DFT results

| Crystal | Symmetry | Method | ε′(633 nm) | Absorptive part ε2 of the complex permittivity for 633 nm light |
|---|---|---|---|---|
| LaCuZn | Pmma | r²SCAN | -12 | 11 |